Computed values

Task: estimate the r2SCAN+rVV10 result for Ba2SeF2 (I4/mmm).
Answer: isochoric heat capacity (50 K) 44.5 J/(mol K), isochoric heat capacity (100 K) 83.0 J/(mol K), isochoric heat capacity (200 K) 110.0 J/(mol K), isochoric heat capacity (298 K) 117.5 J/(mol K), isochoric heat capacity (600 K) 123.0 J/(mol K) and isochoric heat capacity (1000 K) 124.0 J/(mol K)

Q: What does r²SCAN give for dolomite-type SrMgC2O6?
A: The isochoric heat capacity (50 K) is 31 J/(mol K), the isochoric heat capacity (100 K) is 75 J/(mol K), the isochoric heat capacity (200 K) is 127 J/(mol K), the isochoric heat capacity (298 K) is 156 J/(mol K), the isochoric heat capacity (600 K) is 206 J/(mol K) and the isochoric heat capacity (1000 K) is 230 J/(mol K).

Task: estimate the r2SCAN+U result for 2H-CuFeO2 (P63/mmc).
Answer: isochoric heat capacity (50 K) 16.0 J/(mol K), isochoric heat capacity (100 K) 35.6 J/(mol K), isochoric heat capacity (200 K) 64.0 J/(mol K), isochoric heat capacity (298 K) 78.8 J/(mol K), isochoric heat capacity (600 K) 93.6 J/(mol K) and isochoric heat capacity (1000 K) 97.2 J/(mol K)
Experiment gives CuFeO2 (R-3m) a heat capacity of 19.13 cal/(mol K) (298 K).

Task: estimate the r²SCAN result for SnRhSm (P-62m).
Answer: isochoric heat capacity (50 K) 34.8 J/(mol K), isochoric heat capacity (100 K) 59.7 J/(mol K), isochoric heat capacity (200 K) 70.5 J/(mol K), isochoric heat capacity (298 K) 72.9 J/(mol K), isochoric heat capacity (600 K) 74.4 J/(mol K) and isochoric heat capacity (1000 K) 74.7 J/(mol K)

Task: estimate the r2SCAN+U result for VMnF4 (P21/c).
Answer: isochoric heat capacity (50 K) 22.8 J/(mol K), isochoric heat capacity (100 K) 61.8 J/(mol K), isochoric heat capacity (200 K) 109.8 J/(mol K), isochoric heat capacity (298 K) 128.4 J/(mol K), isochoric heat capacity (600 K) 144.0 J/(mol K) and isochoric heat capacity (1000 K) 147.6 J/(mol K)

Q: What does r²SCAN give for InCa3N3 (Cmcm)?
A: The isochoric heat capacity (50 K) is 24.5 J/(mol K), the isochoric heat capacity (100 K) is 70.0 J/(mol K), the isochoric heat capacity (200 K) is 124.6 J/(mol K), the isochoric heat capacity (298 K) is 147.0 J/(mol K), the isochoric heat capacity (600 K) is 166.6 J/(mol K) and the isochoric heat capacity (1000 K) is 171.5 J/(mol K).

Q: What does r2SCAN+U give for MoLuO4 (C2/c)?
A: The isochoric heat capacity (50 K) is 17.4 J/(mol K), the isochoric heat capacity (100 K) is 48.0 J/(mol K), the isochoric heat capacity (200 K) is 90.6 J/(mol K), the isochoric heat capacity (298 K) is 113.4 J/(mol K), the isochoric heat capacity (600 K) is 138.0 J/(mol K) and the isochoric heat capacity (1000 K) is 145.2 J/(mol K).

Task: estimate the r²SCAN result for CoSrN3 (C2/m).
Answer: isochoric heat capacity (50 K) 24.5 J/(mol K), isochoric heat capacity (100 K) 50.5 J/(mol K), isochoric heat capacity (200 K) 79.0 J/(mol K), isochoric heat capacity (298 K) 94.0 J/(mol K), isochoric heat capacity (600 K) 111.5 J/(mol K) and isochoric heat capacity (1000 K) 118.5 J/(mol K)

Q: What does r²SCAN give for TiS (P63/mmc)?
A: The isochoric heat capacity (50 K) is 4.6 J/(mol K), the isochoric heat capacity (100 K) is 19.2 J/(mol K), the isochoric heat capacity (200 K) is 37.2 J/(mol K), the isochoric heat capacity (298 K) is 43.4 J/(mol K), the isochoric heat capacity (600 K) is 48.2 J/(mol K) and the isochoric heat capacity (1000 K) is 49.2 J/(mol K).
In the lab, TiS (P63/mmc) shows a heat capacity of 11.495 cal/(mol K) (298 K).

Q: What does r²SCAN give for Li3Al(BO3)2 (P-1)?
A: The isochoric heat capacity (50 K) is 16 J/(mol K), the isochoric heat capacity (100 K) is 56 J/(mol K), the isochoric heat capacity (200 K) is 131 J/(mol K), the isochoric heat capacity (298 K) is 181 J/(mol K), the isochoric heat capacity (600 K) is 252 J/(mol K) and the isochoric heat capacity (1000 K) is 280 J/(mol K).

Q: What does r²SCAN give for alpha-NaFeO2-type HfSrN2?
A: The isochoric heat capacity (50 K) is 17.2 J/(mol K), the isochoric heat capacity (100 K) is 40.4 J/(mol K), the isochoric heat capacity (200 K) is 68.8 J/(mol K), the isochoric heat capacity (298 K) is 82.4 J/(mol K), the isochoric heat capacity (600 K) is 94.8 J/(mol K) and the isochoric heat capacity (1000 K) is 98.0 J/(mol K).

Task: estimate the r²SCAN result for MgSrGe (Pnma).
Answer: isochoric heat capacity (50 K) 25.5 J/(mol K), isochoric heat capacity (100 K) 51.6 J/(mol K), isochoric heat capacity (200 K) 67.5 J/(mol K), isochoric heat capacity (298 K) 71.4 J/(mol K), isochoric heat capacity (600 K) 73.8 J/(mol K) and isochoric heat capacity (1000 K) 74.4 J/(mol K)

Q: What does r²SCAN give for Ba2Ge (Pnma)?
A: The isochoric heat capacity (50 K) is 48.9 J/(mol K), the isochoric heat capacity (100 K) is 66.3 J/(mol K), the isochoric heat capacity (200 K) is 72.6 J/(mol K), the isochoric heat capacity (298 K) is 73.8 J/(mol K), the isochoric heat capacity (600 K) is 74.7 J/(mol K) and the isochoric heat capacity (1000 K) is 74.7 J/(mol K).

Q: What does r2SCAN+rVV10 give for MnLu2Se4 (Fd-3m)?
A: The isochoric heat capacity (50 K) is 67.2 J/(mol K), the isochoric heat capacity (100 K) is 127.4 J/(mol K), the isochoric heat capacity (200 K) is 160.3 J/(mol K), the isochoric heat capacity (298 K) is 168.0 J/(mol K), the isochoric heat capacity (600 K) is 172.9 J/(mol K) and the isochoric heat capacity (1000 K) is 174.3 J/(mol K).

Task: estimate the r²SCAN result for cobalt monogermanide (CoGe) (Pnma).
Answer: isochoric heat capacity (50 K) 7.6 J/(mol K), isochoric heat capacity (100 K) 25.4 J/(mol K), isochoric heat capacity (200 K) 41.2 J/(mol K), isochoric heat capacity (298 K) 45.6 J/(mol K), isochoric heat capacity (600 K) 48.8 J/(mol K) and isochoric heat capacity (1000 K) 49.4 J/(mol K)

Q: What does r²SCAN give for dysprosium hexacyanocobaltate(III) (DyCo(CN)6) (P63/mmc)?
A: The isochoric heat capacity (50 K) is 53 J/(mol K), the isochoric heat capacity (100 K) is 113 J/(mol K), the isochoric heat capacity (200 K) is 195 J/(mol K), the isochoric heat capacity (298 K) is 239 J/(mol K), the isochoric heat capacity (600 K) is 288 J/(mol K) and the isochoric heat capacity (1000 K) is 315 J/(mol K).

Q: What does r²SCAN give for Ga4Nb5 (P63/mcm)?
A: The isochoric heat capacity (50 K) is 50.4 J/(mol K), the isochoric heat capacity (100 K) is 131.4 J/(mol K), the isochoric heat capacity (200 K) is 192.6 J/(mol K), the isochoric heat capacity (298 K) is 209.7 J/(mol K), the isochoric heat capacity (600 K) is 220.5 J/(mol K) and the isochoric heat capacity (1000 K) is 223.2 J/(mol K).

Task: estimate the r2SCAN+rVV10 result for manganese thiocyanate (Mn(SCN)2) (C2/m).
Answer: isochoric heat capacity (50 K) 33.6 J/(mol K), isochoric heat capacity (100 K) 73.5 J/(mol K), isochoric heat capacity (200 K) 112.0 J/(mol K), isochoric heat capacity (298 K) 129.5 J/(mol K), isochoric heat capacity (600 K) 151.2 J/(mol K) and isochoric heat capacity (1000 K) 162.4 J/(mol K)

Task: estimate the r2SCAN+U result for In2ScFeO6 (R3).
Answer: isochoric heat capacity (50 K) 23 J/(mol K), isochoric heat capacity (100 K) 74 J/(mol K), isochoric heat capacity (200 K) 155 J/(mol K), isochoric heat capacity (298 K) 195 J/(mol K), isochoric heat capacity (600 K) 233 J/(mol K) and isochoric heat capacity (1000 K) 243 J/(mol K)

Q: What does r²SCAN give for Al2Zn2S5 (P21)?
A: The isochoric heat capacity (50 K) is 43.2 J/(mol K), the isochoric heat capacity (100 K) is 99.9 J/(mol K), the isochoric heat capacity (200 K) is 166.5 J/(mol K), the isochoric heat capacity (298 K) is 193.5 J/(mol K), the isochoric heat capacity (600 K) is 216.0 J/(mol K) and the isochoric heat capacity (1000 K) is 221.4 J/(mol K).

Task: estimate the r²SCAN result for sodium orthoplumbate (Na4PbO4) (P-1).
Answer: isochoric heat capacity (50 K) 38.7 J/(mol K), isochoric heat capacity (100 K) 102.6 J/(mol K), isochoric heat capacity (200 K) 168.3 J/(mol K), isochoric heat capacity (298 K) 193.5 J/(mol K), isochoric heat capacity (600 K) 216.0 J/(mol K) and isochoric heat capacity (1000 K) 221.4 J/(mol K)

Q: What does r2SCAN+rVV10 give for TiMnCs2Se4 (Fddd)?
A: The isochoric heat capacity (50 K) is 102.4 J/(mol K), the isochoric heat capacity (100 K) is 147.2 J/(mol K), the isochoric heat capacity (200 K) is 180.0 J/(mol K), the isochoric heat capacity (298 K) is 189.6 J/(mol K), the isochoric heat capacity (600 K) is 196.8 J/(mol K) and the isochoric heat capacity (1000 K) is 198.4 J/(mol K).

Q: What does r²SCAN give for AgCaF3 (Pnma)?
A: The isochoric heat capacity (50 K) is 37.5 J/(mol K), the isochoric heat capacity (100 K) is 70.0 J/(mol K), the isochoric heat capacity (200 K) is 102.0 J/(mol K), the isochoric heat capacity (298 K) is 113.0 J/(mol K), the isochoric heat capacity (600 K) is 121.5 J/(mol K) and the isochoric heat capacity (1000 K) is 123.5 J/(mol K).

Q: What does r²SCAN give for Sr3Ir4Sn4 (I-43m)?
A: The isochoric heat capacity (50 K) is 122 J/(mol K), the isochoric heat capacity (100 K) is 210 J/(mol K), the isochoric heat capacity (200 K) is 255 J/(mol K), the isochoric heat capacity (298 K) is 265 J/(mol K), the isochoric heat capacity (600 K) is 272 J/(mol K) and the isochoric heat capacity (1000 K) is 274 J/(mol K).

Q: What does r²SCAN give for Hf3GeN2 (P63/mmc)?
A: The isochoric heat capacity (50 K) is 35.4 J/(mol K), the isochoric heat capacity (100 K) is 73.8 J/(mol K), the isochoric heat capacity (200 K) is 109.8 J/(mol K), the isochoric heat capacity (298 K) is 126.6 J/(mol K), the isochoric heat capacity (600 K) is 142.8 J/(mol K) and the isochoric heat capacity (1000 K) is 147.0 J/(mol K).

Task: estimate the r²SCAN result for HfTiO4 (P-1).
Answer: isochoric heat capacity (50 K) 13.8 J/(mol K), isochoric heat capacity (100 K) 40.8 J/(mol K), isochoric heat capacity (200 K) 85.2 J/(mol K), isochoric heat capacity (298 K) 110.4 J/(mol K), isochoric heat capacity (600 K) 137.4 J/(mol K) and isochoric heat capacity (1000 K) 145.2 J/(mol K)

Task: estimate the r2SCAN+U result for BaDy2MnO5 (Pnma).
Answer: isochoric heat capacity (50 K) 41.4 J/(mol K), isochoric heat capacity (100 K) 95.4 J/(mol K), isochoric heat capacity (200 K) 161.1 J/(mol K), isochoric heat capacity (298 K) 189.9 J/(mol K), isochoric heat capacity (600 K) 214.2 J/(mol K) and isochoric heat capacity (1000 K) 220.5 J/(mol K)

Q: What does r2SCAN+U give for V3Mg2O8 (C2/m)?
A: The isochoric heat capacity (50 K) is 18 J/(mol K), the isochoric heat capacity (100 K) is 75 J/(mol K), the isochoric heat capacity (200 K) is 179 J/(mol K), the isochoric heat capacity (298 K) is 238 J/(mol K), the isochoric heat capacity (600 K) is 298 J/(mol K) and the isochoric heat capacity (1000 K) is 315 J/(mol K).

Q: What does r2SCAN+rVV10 give for In3CuSb2Te2 (P-4m2)?
A: The isochoric heat capacity (50 K) is 93.6 J/(mol K), the isochoric heat capacity (100 K) is 154.4 J/(mol K), the isochoric heat capacity (200 K) is 186.4 J/(mol K), the isochoric heat capacity (298 K) is 193.6 J/(mol K), the isochoric heat capacity (600 K) is 197.6 J/(mol K) and the isochoric heat capacity (1000 K) is 199.2 J/(mol K).

Task: estimate the r2SCAN+U result for kieserite-type FeSO4·H2O.
Answer: isochoric heat capacity (50 K) 22.5 J/(mol K), isochoric heat capacity (100 K) 56.7 J/(mol K), isochoric heat capacity (200 K) 100.8 J/(mol K), isochoric heat capacity (298 K) 129.6 J/(mol K), isochoric heat capacity (600 K) 174.6 J/(mol K) and isochoric heat capacity (1000 K) 196.2 J/(mol K)

Q: What does r²SCAN give for BZO (BaZrO3) (R-3c)?
A: The isochoric heat capacity (50 K) is 24.5 J/(mol K), the isochoric heat capacity (100 K) is 55.5 J/(mol K), the isochoric heat capacity (200 K) is 89.0 J/(mol K), the isochoric heat capacity (298 K) is 104.0 J/(mol K), the isochoric heat capacity (600 K) is 118.5 J/(mol K) and the isochoric heat capacity (1000 K) is 122.5 J/(mol K).
Experiment gives BaZrO3 (Pm-3m) a heat capacity of 24.31 cal/(mol K) (298 K).

Q: What does r²SCAN give for beta-Ta (P42/mnm)?
A: The isochoric heat capacity (50 K) is 9.8 J/(mol K), the isochoric heat capacity (100 K) is 18.7 J/(mol K), the isochoric heat capacity (200 K) is 23.1 J/(mol K), the isochoric heat capacity (298 K) is 24.1 J/(mol K), the isochoric heat capacity (600 K) is 24.7 J/(mol K) and the isochoric heat capacity (1000 K) is 24.9 J/(mol K).
As measured, Ta (Im-3m) has a heat capacity of 25.2 J/(mol K) (273 K).